Simulation summary

Within rVV10, Pt2Te3S (P-3m1) is found to have a unit cell volume of 302.1 Å³ and a number of formula units Z of 2. LiSrInAs2 (C2/m) was studied in r2SCAN+rVV10, where its unit cell volume equals 517.8 Å³, its number of formula units Z equals 4 and its volume per atom equals 25.89 Å³. Within r2SCAN+D4, cinnabar (mercury sulfide) (P3221) is found to have a unit cell volume (6 atoms) of 146.3 Å³. Within PET-OMat-S (machine-learned potential), Cd5Hg3S7Te (Cm) is found to have a unit cell volume (32 atoms) of 883.9 Å³ and a volume per atom of 27.62 Å³.